DFT results

* C$_{26}$H$_{36}$N$_{2}$O$_{2}$ (space group P$\bar{1}$): r2SCAN+rVV10 shifted to the HSE06 gap long-wavelength refractive index 1.73, electronic dielectric constant 2.98, index of refraction n for 589 nm light 1.76, optical anisotropy Δn in the long-wavelength limit 0.222, Δn at 589 nm 0.252, reciprocal dispersive power 29
* KSbP$_{2}$Se$_{6}$ (space group P2$_{1}$): r2SCAN+rVV10 ΔH$_{f}$ -0.44 eV per atom
* MgNiNpO$_{6}$ (space group C2/c): r2SCAN+U Ni quadrupolar coupling constant C$_{Q}$ (absolute value) 18.1 MHz, highest nuclear quadrupole resonance frequency of nickel 9.04 MHz
* CuMg$_{2}$GaSe$_{4}$ (space group I$\bar{4}$): r²SCAN K$_{0}$ 58 GPa
* FrFeI$_{3}$ (space group C2/c): HSE06 maximum absolute local magnetic moment on Fe (atomic-sphere integration) 3.64 μB
* Fm-3m Ag(110) on Pmn21 Cu3AsS4(010): r2SCAN+rVV10 (remark: this method failed a lab check: work of separation) work of separation (WoS) 1.17 J m⁻²
* C2/m SrBi2O4(100) on Fm-3m MgO(100), fit 2: r2SCAN+rVV10 with HSE06 band edges VBM of SrBi$_{2}$O$_{4}$ relative to MgO 0.640 eV, CBM of SrBi$_{2}$O$_{4}$ relative to MgO -2.52 eV
* Ba$_{3}$Ga$_{4}$O$_{9}$ (space group P$\bar{1}$), (010) surface plane: r²SCAN surface energy σ 0.92 J m⁻²
* HoAu$_{4}$ (space group I4/m), (110) surface plane, Au-terminated, with Au and Ho beneath: r²SCAN surface energy σ 1.14 J m⁻²
* ordered Ga$_{0.25}$Al$_{0.75}$Sb (space group Pmn2$_{1}$), start: r²SCAN: G₀W₀@r2SCAN lowest direct QP gap from one-shot GW starting from r2SCAN 1.67 eV, direct QP gap minus fundamental QP gap (G_0W_0 from r2SCAN) 0.12 eV
* ordered Hf$_{0.5}$Zr$_{0.5}$V$_{2}$ (space group F222): r²SCAN largest sphere-integrated spin magnetic moment 1.17 μB, energy by which the best altermagnetic configuration is favored over the best non-altermagnetic one -1.7 meV per magnetic atom
* CuPt-type In$_{0.5}$Ga$_{0.5}$P: r2SCAN with spin–orbit coupling Seebeck coefficient S (undoped, DOS scattering, 600 K) -879 uV/K, Seebeck coefficient S (undoped, DOS scattering, 900 K) -583 uV/K